Calculated properties

Task: estimate the r²SCAN result for G-phase Ta₆Co₁₆Si₇.
Answer: volume dependence of the magnetic moment, ∂ln m/∂ln V 2.69 and B 244 GPa

Task: estimate the r²SCAN result for ScFe5 in F-43m.
Answer: volume dependence of the magnetic moment, ∂ln m/∂ln V 1.00 and B 127 GPa

Task: estimate the r²SCAN result for CrTi₄Se₈ in C2/m, #12.
Answer: volume dependence of the magnetic moment, ∂ln m/∂ln V 0.82 and B 47.8 GPa

Task: estimate the r²SCAN result for Ti2Co2IrPtZn2 in P-4m2.
Answer: volume dependence of the magnetic moment, ∂ln m/∂ln V 1.57 and B 190 GPa

Q: What does r²SCAN give for CeRuAsO in P4/nmm, #129?
A: The volume dependence of the magnetic moment, ∂ln m/∂ln V is 1.90 and the B is 85.6 GPa.

Q: What does r²SCAN give for V2Pd2C in R-3m?
A: The volume dependence of the magnetic moment, ∂ln m/∂ln V is 16.4 and the B is 202 GPa.

Q: What does r²SCAN give for In₂ZrF₁₁ in Ibam, #72?
A: The volume dependence of the magnetic moment, ∂ln m/∂ln V is 0.04 and the B is 92.8 GPa.

Task: estimate the r²SCAN result for V3Mn3Si2 in R32.
Answer: volume dependence of the magnetic moment, ∂ln m/∂ln V 7.08 and B 88.2 GPa

Q: What does r²SCAN give for V₂NiRh₃ in Cmmm, #65?
A: The volume dependence of the magnetic moment, ∂ln m/∂ln V is 4.99 and the B is 244 GPa.

Q: What does r²SCAN give for Fe₈Ir in I4/mmm, #139?
A: The volume dependence of the magnetic moment, ∂ln m/∂ln V is 0.59 and the B is 186 GPa.

Q: What does r²SCAN give for Y₃Ni₈Ag in R3m, #160?
A: The volume dependence of the magnetic moment, ∂ln m/∂ln V is 4.86 and the B is 134 GPa.

Q: What does r²SCAN give for CeCd3 in Fm-3m?
A: The volume dependence of the magnetic moment, ∂ln m/∂ln V is 0.40 and the B is 58.9 GPa.

Task: estimate the r²SCAN result for Ni₃Zn in I4/mmm, #139.
Answer: volume dependence of the magnetic moment, ∂ln m/∂ln V 1.09 and B 192 GPa

Q: What does r²SCAN give for TaCrNi₆ in Pmm2, #25?
A: The volume dependence of the magnetic moment, ∂ln m/∂ln V is 1.55 and the B is 217 GPa.

Q: What does r²SCAN give for full-Heusler Rh₂HfAl?
A: The volume dependence of the magnetic moment, ∂ln m/∂ln V is 9.90 and the B is 202 GPa.

Q: What does r2SCAN+U give for Cu3NiF6 in P-1?
A: The volume dependence of the magnetic moment, ∂ln m/∂ln V is -0.02 and the B is 23.9 GPa.